Simulation summary

Nb4InC2P (space group P-6m2); optB88-vdW; unit cell volume 119.3 Å³; number of atoms in the cell 8